Calculated properties

[r2SCAN] Ti2Ni (No. 140): unit-cell volume (12 atoms) = 176.3 Å³
[PET-OMat-S (machine-learned potential)] Pb2SSe (I-42d): unit-cell volume (16 atoms) = 616.6 Å³
[PET-MAD-S 1.6 (machine-learned potential)] Al3As2Bi (P3m1): unit-cell volume = 154.7 Å³, number of formula units Z = 1
[GFN1-xTB (tight binding)] NiSi (No. 225): unit-cell volume = 116.0 Å³, number of formula units Z = 4
[PET-OMat-S (machine-learned potential)] NiAgRuCu2Al5 (No. 8): unit-cell volume (Z = 2) = 293.6 Å³
[r2SCAN+rVV10] wurtzite GaAs (No. 186): unit-cell volume = 90.00 Å³, number of formula units Z = 2
[r2SCAN+rVV10] BaSn2Sb2 (No. 166): unit-cell volume (hexagonal axes, 15 atoms) = 509.3 Å³
[MACE-MPA-0 (machine-learned potential)] Hg2Zn3Se4Te (No. 44): unit-cell volume = 551.9 Å³, number of atoms in the cell = 20
[PET-OMat-S (machine-learned potential)] CoFe (No. 65): unit-cell volume = 45.57 Å³, number of formula units Z = 2, volume per atom = 11.39 Å³
[vdW-DF2] Zn3In2S6 (No. 156): unit-cell volume (11 atoms) = 264.1 Å³
[r2SCAN] Zr3WN4 (Pm-3m): unit-cell volume (Z = 1) = 92.16 Å³
[PBE+D3(BJ)] Bi2SbTe3 (No. 156): unit-cell volume (Z = 2) = 394.9 Å³
[HSE06] VIrNi (No. 194): unit-cell volume (Z = 2) = 74.06 Å³
[EAM (force field)] CoAu2Al2 (No. 139): unit-cell volume = 157.9 Å³, number of atoms in the cell = 10, volume per atom = 15.79 Å³
[Stillinger-Weber (force field)] CdZnSeTe (No. 160): unit-cell volume (hexagonal axes, 12 atoms) = 334.0 Å³
[PBE] ZrTaCoSi2 (No. 119): unit-cell volume (10 atoms) = 160.2 Å³
[r2SCAN] Sc2MgAg2 (No. 127): unit-cell volume (Z = 2) = 209.0 Å³
[optB88-vdW] Ga4AlBN4Bi2 (No. 8): unit-cell volume (24 atoms) = 416.8 Å³, volume per atom = 17.37 Å³
[r2SCAN] Hf6Co7Al16 (Fm-3m): unit-cell volume (116 atoms) = 1695 Å³
[PBEsol] Ta4RhGa (No. 97): unit-cell volume = 199.4 Å³, number of atoms in the cell = 12, volume per atom = 16.62 Å³
[PBE] hexagonal Gd2O3 (P-3m1): unit-cell volume = 72.34 Å³, number of formula units Z = 1, volume per atom = 14.47 Å³
[PET-OMat-S (machine-learned potential)] beta-BeO: unit-cell volume (8 atoms) = 58.66 Å³
[MACE-MPA-0 (machine-learned potential)] Zr8Rh2FeNi (P4212): unit-cell volume (Z = 2) = 468.4 Å³, volume per atom = 19.52 Å³
[MACE-MPA-0 (machine-learned potential)] WSiO4 (No. 109): unit-cell volume = 244.0 Å³, number of formula units Z = 4